DFT results

When rhombohedral Al₇Cu₂Y₃ (space group R3̄m, No. 166) is calculated with r²SCAN, the unit cell volume (hexagonal axes) is 658.1 Å³ and the number of formula units Z is 3.
We ran MACE-MPA-0 (machine-learned potential) on rhombohedral CsKSe (space group R3̄m, No. 166) and found that its unit cell volume (hexagonal axes, 18 atoms) is 820.3 Å³ and its volume per atom is 45.57 Å³.
We ran r2SCAN+rVV10 on tetragonal Ba₂S₃ (space group I4₁md, No. 109) and found that its volume of the conventional unit cell is 569.4 Å³ and its number of formula units Z is 4.
We ran r²SCAN on tetragonal AgCuO₄Sr₂ (space group P4/mmm, No. 123) and found that its volume of the unit cell is 112.4 Å³, its number of formula units Z is 1 and its volume per atom is 14.05 Å³.
When perovskite calcium metastannate is calculated with GGA-PBEsol, the unit cell volume (20 atoms) is 247.1 Å³ and the volume per atom is 12.35 Å³.
When tetragonal AuGaHg₂Te₄ (space group I4̄2m, No. 121) is calculated with WC, the cell volume V (Z = 2) is 521.8 Å³.
When tetragonal Ca₂Ge₂NiRh (space group P4̄m2, No. 115) is calculated with AM05, the unit-cell volume is 115.7 Å³, the number of formula units Z is 1 and the volume per atom is 19.28 Å³.
We ran rev-vdW-DF2 on trigonal AsGa₃N₅Sb₃ (space group P3m1, No. 156) and found that its unit cell volume is 211.1 Å³ and its number of formula units Z is 1.